First-principles data

[r²SCAN] Rb2Zn(SO4)2·6H2O (No. 14): E(VB) − E(VB−1) = 0.00 eV
[r²SCAN] ScMgGaSn (No. 47): modulus of rigidity = 35.4 GPa, Young's modulus (Y) = 90.3 GPa, Poisson ratio = 0.27, ρ = 5.28 g/cm³, K = 66.1 GPa, AU = 0.20
[r²SCAN] TbCoSn (No. 62): 44 component of the elastic stiffness tensor in Voigt notation = 60.0 GPa, 55 component of the elastic stiffness tensor in Voigt notation = 53.5 GPa, 66 component of the elastic stiffness tensor in Voigt notation = 56.9 GPa
[r²SCAN] Y3Pd2Ag2 (No. 65): width of the hyperbolic frequency range = 0.00 eV, interband ε2 averaged over 800–2500 nm = 28
[HSE06+SOC] BaCaMgBi2 (No. 36), valence-band holes: absolute Seebeck coefficient S(T = 300 K) at doping level N = 1e+18 cm⁻³ = 210 uV/K, absolute Seebeck coefficient S(T = 300 K) at doping level N = 1e+19 cm⁻³ = 110 uV/K, absolute Seebeck coefficient S(T = 300 K) at doping level N = 1e+20 cm⁻³ = 44 uV/K
[r2SCAN with HSE06 band edges] In2S3 (indium sulfide) (No. 141), Mg(In) defect, 8e site (0, 0.25, 0.2): acceptor ionization energy (−/0) = 0.53 eV, (−/0) defect level below the bottom of the conduction band = 1.33 eV
[r2SCAN+rVV10] Y2MgTe3 (No. 167): ρλ along the worst axis = 35.0 ×10⁻¹⁶ Ω m²
[r²SCAN] Mn2As (dimanganese arsenide) (No. 129): interband ε2 averaged over 800–2500 nm = 17